Calculated properties

Compound, Space group, System, Functional, Result
Ti5In4Ga, "P4/mmm, No. 123", -, "PBEsol+DMFT at 600 K with a fixed double counting, paramagnetic", "energy gap from paramagnetic DMFT 0.0 eV; m*/m_band (DMFT) 1.50; linear specific-heat coefficient γ (DMFT, per f.u.) 32.0 mJ/(mol K²); largest equal-time local moment ⟨m_z²⟩^(1/2) from dynamical mean-field theory (DMFT) 1.71 μ_B; maximum persistent local moment μ_loc (one Cartesian component, paramagnetic DMFT) 0.50 μ_B"
YCr2Si2, "I4/mmm, No. 139", "j: 0.6, double counting: fixed, bands: pbesol, kelvin: 600", "PBEsol+DMFT at 600 K with J = 0.6 eV and a fixed double counting, paramagnetic", "energy gap from paramagnetic DMFT 0.0 eV; m*/m_band (DMFT) 2.80; linear specific-heat coefficient γ (DMFT, per f.u.) 60.7 mJ/(mol K²); maximum persistent local moment μ_loc (one Cartesian component, paramagnetic DMFT) 1.53 μ_B; largest equal-time local moment ⟨m_z²⟩^(1/2) from dynamical mean-field theory (DMFT) 2.47 μ_B"
Tl3PbNi4O14, "R-3m, No. 166", "double counting: following, bands: r2scan, kelvin: 600", "r2SCAN+DMFT at 600 K, paramagnetic", "energy gap from paramagnetic DMFT 0.0 eV; m*/m_band (DMFT) 1.37; maximum persistent local moment μ_loc (one Cartesian component, paramagnetic DMFT) 0.27 μ_B; largest equal-time local moment ⟨m_z²⟩^(1/2) from dynamical mean-field theory (DMFT) 1.22 μ_B"
Mn4Al11, P-1, -, "PBEsol+DMFT at 600 K with a fixed double counting, paramagnetic", "energy gap from paramagnetic DMFT 0.0 eV; m*/m_band (DMFT) 2.97; linear specific-heat coefficient γ (DMFT, per f.u.) 77.3 mJ/(mol K²); largest equal-time local moment ⟨m_z²⟩^(1/2) from dynamical mean-field theory (DMFT) 2.37 μ_B; maximum persistent local moment μ_loc (one Cartesian component, paramagnetic DMFT) 1.49 μ_B"
NiPd3Cu2, "P4/mmm, No. 123", "double counting: fixed, bands: pbesol, kelvin: 600", "PBEsol+DMFT at 600 K with a fixed double counting, paramagnetic", "energy gap from paramagnetic DMFT 0.0 eV; maximum persistent local moment μ_loc (one Cartesian component, paramagnetic DMFT) 0.85 μ_B; largest equal-time local moment ⟨m_z²⟩^(1/2) from dynamical mean-field theory (DMFT) 1.08 μ_B"
LiFe2AlSi2, "P4mm, No. 99", "double counting: fixed, bands: r2scan, kelvin: 600", "r2SCAN+DMFT at 600 K with a fixed double counting, paramagnetic", energy gap from paramagnetic DMFT 0.0 eV
TiMn, "Pm-3m, No. 221", -, "r2SCAN+DMFT at 600 K with a fixed double counting, paramagnetic", "energy gap from paramagnetic DMFT 0.0 eV; m*/m_band (DMFT) 1.42; linear specific-heat coefficient γ (DMFT, per f.u.) 8.7 mJ/(mol K²); largest equal-time local moment ⟨m_z²⟩^(1/2) from dynamical mean-field theory (DMFT) 1.94 μ_B; maximum persistent local moment μ_loc (one Cartesian component, paramagnetic DMFT) 0.49 μ_B"
Co4Ni8Zn3Ga, Pm-3m, -, "PBEsol+DMFT at 600 K with a fixed double counting, paramagnetic", "energy gap from paramagnetic DMFT 0.0 eV; largest equal-time local moment ⟨m_z²⟩^(1/2) from dynamical mean-field theory (DMFT) 1.89 μ_B; maximum persistent local moment μ_loc (one Cartesian component, paramagnetic DMFT) 1.70 μ_B"